Simulation summary

crystal & symmetry & method & cell volume [Å³] & number of formula units Z & volume per atom [Å³] \\
\hline
triclinic In$_6$Te$_4$Se$_3$S & P1, No. 1 & DFT-PBEsol & 378.9 & 1 & 27.07 \\